First-principles data

compound  symmetry  system  functional  remark  result
3R-copper indium oxide  -  -  HISS  -  computed smallest direct gap 3.691 eV
monoclinic RhPt2Cu8  C2/m  (001) slab, 11.1 Å film  vdW-DF-C09  doubtful  WF 4.7 eV
triclinic Mg3V4(PO4)6  P-1  -  r²SCAN+U  -  slope of E_g versus pressure 1.2 meV/GPa; computed change in band gap per unit volumetric strain -0.16 eV; computed hydrostatic deformation potential of the lowest direct gap (dE/d ln V) -0.14 eV; d ln M/d ln V 0.12; inverse volume compressibility 129 GPa
Ag2MgSnTe4  I-4  -  r²SCAN + spin-orbit coupling  The undoped crystal's own electrons and holes change the coefficient by 10 μV/K or more up to 10¹⁸ per cm³ at 600 K and up to 10¹⁹ at 900 K, and the second set's often at heavier doping and lower temperature too. Those values, of which some even have their sign reversed, hang on the gap, and on giving electrons and holes the same relaxation time. r2SCAN usually makes a gap too narrow. HSE06 gives these bands a gap of 0.89 eV  relaxation-time-normalized electrical conductivity of the undoped crystal parallel to the a axis at 300 K 5.1e-05 ×10¹⁸ per Ω m s; relaxation-time-normalized electrical conductivity of the undoped crystal parallel to the a axis at 600 K 0.024 ×10¹⁸ per Ω m s; relaxation-time-normalized electrical conductivity of the undoped crystal parallel to the a axis at 900 K 0.26 ×10¹⁸ per Ω m s; intrinsic electrical conductivity in the c direction divided by the relaxation time at 300 K 5.4e-05 ×10¹⁸ per Ω m s; intrinsic electrical conductivity in the c direction divided by the relaxation time at 600 K 0.022 ×10¹⁸ per Ω m s; intrinsic electrical conductivity in the c direction divided by the relaxation time at 900 K 0.22 ×10¹⁸ per Ω m s
trigonal MgGe8Te2  P-3m1  -  r²SCAN+rVV10  -  V/N 25 Å³ per atom
rhombohedral BiInS2  R-3m  neutral Bi-site vacancy (V(Bi))  r²SCAN+rVV10  -  change in net spin moment caused by a single vacancy 0.00 Bohr magnetons
tetragonal Cs2TlZrOF5  I4mm  -  r2SCAN  -  minimum zirconium–oxygen bond distance d_min 1.89 angstrom; minimum zirconium–fluorine bond distance d_min 2.06 angstrom; minimum thallium–oxygen bond distance d_min 2.51 angstrom; minimum cesium–fluorine bond distance d_min 3.31 angstrom
RbKAg2Te2  P-3m1  -  vdW-DF3-opt2  -  lowest optical phonon frequency at Γ (imaginary shown as negative) 38.91 cm^-1
marcasite iron disulfide  -  Fe-site vacancy (V(Fe))  r²SCAN with HSE06 band edges  further charges may be stable  number of unpaired spins in charge state +2 2; number of unpaired spins in charge state +1 3; number of unpaired spins in charge state 0 2; number of unpaired spins in charge state -1 1; number of unpaired spins in charge state -2 0.00
monoclinic Zn2Mn(PO4)2  P21/c  at 600 K  r²SCAN+U  -  median mean free path Λ of thermal energy carriers 4.4 nm; median heat-carrier speed 2.4 km s⁻¹; median τ of heat-carrying phonons 1.5 ps
ZrFe5Si3  P21/m  (10-2) surface  r2SCAN  -  WF 4.2 eV
KNa2Sb  Fm-3m  -  r²SCAN+rVV10  -  incompressibility 22 GPa
monoclinic Tl2Rh2US6  C2/m  -  r²SCAN shifted to the HSE06 gap  -  refractive index n at 21° from [100] (λ = 589 nm) 3.08; refractive index at 29° from [001] at a wavelength of 589 nm 3.42; 589 nm refractive index along an indicatrix axis inclined at 25° to b 3.50
rhombohedral Ba4La3YTe8  R-3m  -  r²SCAN+rVV10  -  color coordinate L* 40; CIELAB a* 3; color parameter b* -20; chroma in the CIE L*a*b* colour space 20
triclinic C16H14Cl2N2O2  P-1  -  r²SCAN+rVV10  -  energy above the convex hull 289 meV atom⁻¹; cohesive energy (E_coh) 4.97 eV per atom; volumetric mass density 1.62 g/cm³
β-Sr2CrO4  Pna21  -  r²SCAN+U  -  hole effective mass along the b axis 7.5 m_e; c-axis hole effective mass 20 m_e
orthorhombic phospham  P212121  -  r2SCAN  -  average energy of the polar longitudinal-optic modes 108 meV
tetragonal ScMn2Al4  I4/mmm  -  r2SCAN  -  principal component of the electric field gradient at the scandium site 1.05 ×10²¹ V/m²; EFG asymmetry parameter η at the Sc site 0.07; abs(C_Q) for Sc 5.61 MHz; highest Sc NQR frequency 1.20 MHz; principal component of the electric field gradient at the manganese site -7.02 ×10²¹ V/m²; EFG asymmetry parameter η at the Mn site 0.04
GaAlS3  -  neutral S vacancy (next to 3 Al and 1 Ga) in a sheet, 20-atom cell  HSE06  -  separation of the outermost nuclei along the surface normal 6.331 angstrom; mean outward relaxation of the nearest neighbours around the defect -0.103 angstrom; largest host-atom relaxation distance 0.979 angstrom
Na2CaOsCl8  P2/m  -  r²SCAN+rVV10  -  ⟨V_Bader⟩(Na) 9.2 Å³; ⟨V_Bader⟩(Ca) 13.6 Å³; ⟨V_Bader⟩(Os) 13.8 Å³; ⟨V_Bader⟩(Cl) 31.6 Å³
tetragonal Be2SSe  P-4m2  -  TASK  -  computed smallest direct gap 4.008 eV
orthorhombic Nb3WRe  Cmcm  -  r2SCAN  -  C_abs/V of a small sphere in water (400–700 nm) 10 μm²/μm³; C_abs/V of a small sphere in water (700–1350 nm) 3.8 μm²/μm³
rhombohedral CaSc3(BO3)4  R32  -  r2SCAN  -  lattice vibrational free energy at 50 K 92 meV atom⁻¹; lattice vibrational free energy at 100 K 91 meV atom⁻¹; lattice vibrational free energy at 200 K 83 meV atom⁻¹; lattice vibrational free energy at 298 K 70 meV atom⁻¹; lattice vibrational free energy at 600 K -3 meV atom⁻¹; lattice vibrational free energy at 1000 K -152 meV atom⁻¹
monoclinic Mg2CdSe3  Cc  -  r²SCAN and r²SCAN+rVV10  -  high-frequency dielectric constant ε_∞ 4.83; ionic contribution to the dielectric constant 2.67; refractive index 2.20; n_max − n_min 0.004; normal-incidence reflectivity from ε_∞ 0.140; high-frequency polarizability α_∞ 21.5 Å³ per formula unit